DFT results

rhombohedral Cl2 Gd1 in R3m | r2SCAN+rVV10 | cell volume V (hexagonal axes, Z = 3) 233.7 Å³
AgAlSnTe4 in I-4 | GGA-PBEsol | volume of the unit cell (14 atoms) 449.7 Å³
triclinic Ni5 O8 in P-1 | r2SCAN+U | cell volume (Z = 1) 119.9 Å³
monoclinic Cr2 Mo8 Nb1 Ta1 in C2/m | HSE06 | unit-cell volume 363.0 Å³ | number of formula units Z 2 | volume per atom 15.12 Å³